Computed values

[DFT-PBEsol] fluorite CaF₂: volume of the unit cell = 159.8 Å³, number of atoms in the cell = 12
[SevenNet-l3i5 (machine-learned potential)] MoPt₃Al₂ in P4/mmm, tetragonal: volume of the unit cell (Z = 1) = 89.54 Å³
[r²SCAN+rVV10] Ca₃In₂As₄ in Pnnm, orthorhombic: volume of the unit cell (Z = 2) = 458.6 Å³, volume per atom = 25.48 Å³
[SevenNet-0 (machine-learned potential)] Ba₂SrAu₃O₆ in C2/m, monoclinic: volume of the unit cell (Z = 2) = 548.6 Å³
[DFT-r2SCAN] Rh₁₁PdIn₂₀Ga₄Te₄ in Amm2, orthorhombic: volume of the unit cell (80 atoms) = 1626 Å³, volume per atom = 20.32 Å³
[r²SCAN+U] Ba₃Ti₄O₉ in C2, monoclinic: volume of the unit cell = 433.0 Å³, number of atoms in the cell = 32, volume per atom = 13.53 Å³
[DFT-PBEsol] Ba₃Sr₂In₄ in P-3m1, trigonal: volume of the unit cell = 322.5 Å³, number of formula units Z = 1
[DFT-PBEsol] YAu₂Al₂ in I4/mmm, tetragonal: volume of the unit cell (Z = 2) = 193.3 Å³